{"formula": "Y₂Zn₄AlGa₃", "sg": "C222", "xc": "r2SCAN+rVV10", "unit cell volume [Å³]": 354.7, "number of atoms in the cell": 20, "volume per atom [Å³]": 17.74}